Q: What does r2SCAN meta-GGA give for monoclinic Be2 C4 Hf3 (space group C2/c, #15)?
A: The unit cell volume is 396.7 Å³ and the number of formula units Z is 4.

Task: estimate the AM05 result for BaCrO4 (space group I41/amd).
Answer: unit cell volume (24 atoms) 426.0 Å³

Q: What does DFT (PBEsol) give for triclinic As3 Cd4 P5 (space group P1, #1)?
A: The volume of the conventional unit cell (12 atoms) is 293.1 Å³.

Q: What does r2SCAN+rVV10 give for orthorhombic Ag1 Rb1 Se2 Te1 Zr1 (space group Cmcm, #63)?
A: The volume of the conventional unit cell (Z = 4) is 687.6 Å³.